Simulation summary

r²SCAN+rVV10 gives YLaTe3 (Pnma, orthorhombic) a B/G of 2.06, a longitudinal wave velocity of 3.79 km s⁻¹, a transverse speed of sound of 2.06 km s⁻¹, an average speed of sound of 2.29 km s⁻¹, a characteristic Debye temperature Θ of 214 K and a minimum lattice thermal conductivity κ_min of 0.43 W/(m·K).
r2SCAN predicts that Ag3Cr3TiS8 (Cm) has a B/G of 2.93, a longitudinal wave velocity of 4.57 km s⁻¹, a transverse speed of sound of 2.21 km s⁻¹, an average speed of sound of 2.49 km s⁻¹, a characteristic Debye temperature Θ of 277 K and a minimum lattice thermal conductivity κ_min of 0.70 W/(m·K).
r2SCAN predicts that Bi2Ti3P6O24 (R3, rhombohedral) has a B/G of 1.82, a longitudinal wave velocity of 5.03 km s⁻¹, a transverse speed of sound of 2.83 km s⁻¹, an average speed of sound of 3.15 km s⁻¹, a characteristic Debye temperature Θ of 398 K and a minimum lattice thermal conductivity κ_min of 1.1 W/(m·K).
r2SCAN predicts that IrCaAsO6 (P-31c, trigonal) has a B/G of 2.12, a longitudinal wave velocity of 5.73 km s⁻¹, a transverse speed of sound of 3.08 km s⁻¹, an average speed of sound of 3.44 km s⁻¹, a characteristic Debye temperature Θ of 444 K and a minimum lattice thermal conductivity κ_min of 1.2 W/(m·K).
r2SCAN predicts that Sr2Ir3CuGa4 (P-4m2) (remark: metallic, and in good metals electrons carry most of the heat) has a B/G of 3.88, a longitudinal wave velocity of 3.94 km s⁻¹, a transverse speed of sound of 1.73 km s⁻¹, an average speed of sound of 1.95 km s⁻¹, a characteristic Debye temperature Θ of 218 K and a minimum lattice thermal conductivity κ_min of 0.58 W/(m·K).
r2SCAN predicts that Cu4MgCa2Si3 (P-4m2, tetragonal) (remark: metallic, and in good metals electrons carry most of the heat) has a B/G of 2.01, a longitudinal wave velocity of 5.75 km s⁻¹, a transverse speed of sound of 3.14 km s⁻¹, an average speed of sound of 3.50 km s⁻¹, a characteristic Debye temperature Θ of 407 K and a minimum lattice thermal conductivity κ_min of 1.0 W/(m·K).
r²SCAN+rVV10 gives FeTb7I12 (R-3, rhombohedral) a B/G of 1.52, a longitudinal wave velocity of 2.59 km s⁻¹, a transverse speed of sound of 1.53 km s⁻¹, an average speed of sound of 1.70 km s⁻¹, a characteristic Debye temperature Θ of 152 K and a minimum lattice thermal conductivity κ_min of 0.29 W/(m·K).
r2SCAN predicts that Pd3Y2Si2 (C2/m, monoclinic) (remark: metallic, and in good metals electrons carry most of the heat) has a B/G of 2.38, a longitudinal wave velocity of 5.15 km s⁻¹, a transverse speed of sound of 2.67 km s⁻¹, an average speed of sound of 2.99 km s⁻¹, a characteristic Debye temperature Θ of 339 K and a minimum lattice thermal conductivity κ_min of 0.85 W/(m·K).
r2SCAN predicts that ZnRh5Ta4 (P4/mmm, tetragonal) (remark: metallic, and in good metals electrons carry most of the heat) has a B/G of 2.97, a longitudinal wave velocity of 4.92 km s⁻¹, a transverse speed of sound of 2.37 km s⁻¹, an average speed of sound of 2.67 km s⁻¹, a characteristic Debye temperature Θ of 321 K and a minimum lattice thermal conductivity κ_min of 0.88 W/(m·K).
r²SCAN+rVV10 gives MoV4Se9S (R3m, rhombohedral) (remark: metallic, and in good metals electrons carry most of the heat) a B/G of 1.65, a longitudinal wave velocity of 3.78 km s⁻¹, a transverse speed of sound of 2.19 km s⁻¹, an average speed of sound of 2.43 km s⁻¹, a characteristic Debye temperature Θ of 265 K and a minimum lattice thermal conductivity κ_min of 0.61 W/(m·K).
r2SCAN gives Zn2PdMg3 (Cmmm, orthorhombic) (remark: metallic, and in good metals electrons carry most of the heat) a B/G of 1.99, a longitudinal wave velocity of 4.81 km s⁻¹, a transverse speed of sound of 2.64 km s⁻¹, an average speed of sound of 2.94 km s⁻¹, a characteristic Debye temperature Θ of 343 K and a minimum lattice thermal conductivity κ_min of 0.86 W/(m·K).
r²SCAN+rVV10 gives BiPdTe (P213) (remark: metallic, and in good metals electrons carry most of the heat) a B/G of 2.71, a longitudinal wave velocity of 3.60 km s⁻¹, a transverse speed of sound of 1.79 km s⁻¹, an average speed of sound of 2.01 km s⁻¹, a characteristic Debye temperature Θ of 205 K and a minimum lattice thermal conductivity κ_min of 0.47 W/(m·K).